Simulation summary

Q: What does HSE give for tetragonal CoPtCu (No. 99) (remark: another spin order may be lower)?
A: The magnetic moment per formula unit is 2.15 μB.

Q: What does LAK give for cubic VFeCoGe (No. 216) (remark: doubtful)?
A: The net moment is 2.03 μB/formula unit.

Task: estimate the r²SCAN+rVV10 result for tetragonal PrRh6B2C (No. 139) (remark: 4f moments left out).
Answer: total spin moment per formula unit 0.00 μB

Task: estimate the GGA-PBE result for tetragonal Sc2Co (No. 140).
Answer: net moment 0.00 μB/formula unit

Q: What does r²SCAN+U give for tetragonal PtAu2CrO6 (No. 76) (remark: the magnetic order is undecided)?
A: The magnetic moment per formula unit is 2.26 μB.

Task: estimate the HISS result for tetragonal CoZn3Te4 (No. 111).
Answer: total magnetic moment 0.00 μB/formula unit

Task: estimate the HSE result for orthorhombic MnFePtNi5 (No. 38) (remark: another spin order may be lower).
Answer: total spin moment 11.46 μB/formula unit

Q: What does r²SCAN give for tetragonal Ba4CaGe (No. 129)?
A: The net magnetic moment is 0.05 μB per formula unit.

Task: estimate the r²SCAN result for tetragonal LaIr (No. 109).
Answer: magnetic moment 0.00 μB/formula unit

Q: What does r²SCAN+U give for monoclinic RbVF4·2H2O (No. 15)?
A: The total spin moment is 2.00 μB/formula unit.

Q: What does r²SCAN give for cubic SmYCo4 (No. 216) (remark: 4f moments left out)?
A: The magnetic moment is 4.0 μB/formula unit.

Task: estimate the WC result for monoclinic LiFeBiNbO6 (No. 6) (remark: another spin order may be lower).
Answer: total magnetic moment per formula unit 5.0 μB